{"formula": "AgUS3 (silver uranium sulfide)", "sg": "R-3", "xc": "DFT (r2SCAN)", "calculated E_P at the smallest direct gap [eV]": 0.03}
{"formula": "MgHgO2 (magnesium mercury oxide)", "sg": "R-3m", "xc": "DFT (r2SCAN)", "calculated E_P at the smallest direct gap [eV]": 0.03}